Computed values

We ran r2SCAN on Ba3ZnTiWO9 in P6_3mc (at T = 600 K) and found that its median heat-carrier MFP is 5.8 nm, its median group velocity of heat-carrying phonons is 2.3 km s⁻¹ and its κ-weighted median phonon relaxation time is 2.7 ps.
We ran r2SCAN on the (001) surface of Hg2Ge2AsP3 in C2 (ending in Hg over P) and found that its work function Φ is 5.01 eV.
When Ag2SiSeTe2 (010) in Cmc2_1 (7.4 Å slab) is calculated with r2SCAN, the surface ionization potential is 5.40 eV.
When CaCoFeF6 in P4_2nm is calculated with r²SCAN+U and HSE06, the vibrational frequency with the highest IR intensity is 399 1/cm, the integrated molar absorption coefficient of the strongest IR band is 774 km/mol, the infrared intensity sum is 2258 km/mol and the highest polar LO phonon frequency is 529 1/cm.
When Ta5NbSn2 in P-4m2 is calculated with r2SCAN, the E_f is -0.11 eV/atom.
We ran r2SCAN on CdBi2O in Pmna (wavelength: 633, thickness: 10) and found that its minimum principal-axis plasma energy ħω_p,min is 0.92 eV, its principal plasma energy ratio ħω_p,mid/ħω_p,max is 0.62, its reflectance at 633 nm is 77 %, its LSPR quality factor −ε′/ε″ (λ = 633 nm) is 0.77, its CIE 1976 lightness (L*) is 90 and its a* (+ red, − green) is 0.00.
We ran r2SCAN on Cu4FeSe4 in I-42m and found that its average net Bader charge per Cu atom is 0.44 e, its average net Bader charge per Fe atom is 0.93 e and its average net Bader charge per Se atom is -0.67 e.
We ran r²SCAN+rVV10 on BaSnTe3 in C2/m and found that its mean Bader atomic volume of barium is 30.0 Å3, its mean Bader atomic volume of tin is 25.4 Å3 and its mean Bader atomic volume of tellurium is 45.2 Å3.
When Rh2IrS6 in C2/m is calculated with r2SCAN, the real part of the relative permittivity at 633 nm is 20 and the imaginary part of the dielectric constant at a wavelength of 633 nm is 12.
We ran r²SCAN+rVV10 on a PdSe2(001) [Pbca]/Ge(100) [Fd-3m] stack and found that its separation work is 0.71 J/m^2 and its shortest nearest-neighbour distance across the interface is 2.59 angstrom.
We ran r2SCAN on TiWN2 in P4/mmm and found that its theoretical density is 11.01 g/cc, its E_coh is 6.45 eV/atom and its density of states at the Fermi energy is 0.50 per eV per atom.
We ran r²SCAN+rVV10 shifted to the HSE06 gap on CsPaOBr4 in C2/m and found that its energy at which direct absorption first reaches 1 per micrometre is 4.05 eV, its calculated absorption onset relative to the band gap is 0.35 eV, its energy at which direct absorption first reaches 10 per micrometre is 4.24 eV, its α_direct at λ = 589 nm is 0.00 per μm and its ideal solar conversion efficiency of a 0.5 micron thick PV cell without phonon-assisted absorption is 0.0 %.
We ran r2SCAN on Ag3AuF12 in P-1 and found that its magnetisation μ0M is 0.002 T and its degree of spin polarisation at the Fermi energy is -29 %.
When NaCrF4 in P2_1/c is calculated with r²SCAN+U shifted to the HSE06 gap, the energy at which direct absorption first reaches 1 per micrometre is 5.73 eV, the calculated absorption onset relative to the band gap is 0.41 eV, the energy at which direct absorption first reaches 10 per micrometre is 6.96 eV, the α_direct at λ = 589 nm is 0.00 per μm and the ideal solar conversion efficiency of a 0.5 micron thick PV cell without phonon-assisted absorption is 0.0 %.
When zinc-blende InSb in F-43m is calculated with the study of doping limits (r²SCAN+rVV10, against HSE06's band edges), the n-type doping limit below the conduction band minimum is -0.76 eV, the EF − EV at the p-type doping limit is -0.76 eV and the lower of the n-type and p-type doping limits is -0.76 eV.
When Ti5Mn4 in P-31m is calculated with r2SCAN, the calculated band gap is 0.00 eV.
We ran PBEsol on a neutral Y-on-Cu antisite in YNiCu in Pmma (24-atom cell, from the pure elements) and found that its formation energy is 1.25 eV.
When Rb2U3ZrO12 in R-3m is calculated with r2SCAN, the ΔE_hull is 44 meV atom⁻¹, the E_coh is 6.38 eV/atom, the theoretical density is 5.79 g/cc and the formation energy per atom including spin-orbit coupling is -3.216 eV/atom.
When SrGa7 in C2/m is calculated with r2SCAN, the DOS(EF) is 0.22 per eV per atom.
When MgAg4Sn in C2/m is calculated with r2SCAN, the bulk modulus B is 82 GPa.
When Ba2SiSe4 in P2_1/m (at T = 300 K) is calculated with r²SCAN+rVV10, the median heat-carrier MFP is 14 nm, the median group velocity of heat-carrying phonons is 1.7 km s⁻¹ and the κ-weighted median phonon relaxation time is 7.3 ps.
We ran r²SCAN+U on NaMn3V4O12 in C2/m and found that its theoretical density is 4.87 g/cc.
We ran r2SCAN on Ta4W3Fe in Pmmm and found that its minimum tantalum–iron bond distance d_min is 2.70 angstrom and its minimum tantalum–tungsten bond distance d_min is 2.73 angstrom.
We ran r2SCAN on Li2Mg3Si2 in R3m and found that its average electron effective mass is 0.32 mₑ.